First-principles data

Li₃UO₄ (P2/c) by PBEsol0 (remark: another spin order may be lower) => total magnetic moment per formula unit 1.00 μB
LaV2Al20 (Fd-3m) by BLYP => net moment 0.00 μB/formula unit
CoNi₆Ga (P6̄m2) by r²SCAN => total spin moment 5.14 μB/formula unit
GdAg₂ (I4/mmm) by PBEsol (remark: other calculations of this phase find no net moment) => total magnetic moment per formula unit 7.13 μB
NiBe3O (P-4m2) by r²SCAN (remark: the magnetic order is undecided) => net moment 0.44 μB/formula unit
NaAgBi (P-6m2) by r²SCAN => total magnetic moment 0.00 μB per formula unit
Ti₂ReB₂ (P4/mbm) by r²SCAN => magnetic moment 0.00 μB per formula unit
Ba7O2(O2)5 (Cmcm) by r²SCAN => total spin moment 0.00 μB/formula unit
BaBe₂Si₂ (I4/mmm) by r²SCAN => net magnetic moment 0.00 μB per formula unit
Sr2FeZnO6 (Fm-3m) by PBEsol => total magnetic moment per formula unit 4.00 μB
CrTa₄NbGe₆ (P2/m) by PBEsol (remark: another spin order may be lower) => total magnetic moment 2.56 μB per formula unit
Sr₁₀As₉ (R3̄m) by r²SCAN+rVV10 (remark: the magnetic order is undecided) => net moment per formula unit 0.94 μB
Pb2HfRuO6 (P4/mmm) by r²SCAN (remark: doubtful; another spin order may be lower) => magnetic moment 2.10 μB/formula unit
CsVAs₂Te₇ (C2) by r²SCAN (remark: another spin order may be lower) => net moment 1.99 μB/formula unit
NbV₃Cr₂Co₂ (I4mm) by r²SCAN (remark: doubtful; another spin order may be lower) => total spin moment per formula unit 2.32 μB
NaCaHO (P2₁/m) by r²SCAN+rVV10 => magnetic moment per formula unit 0.00 μB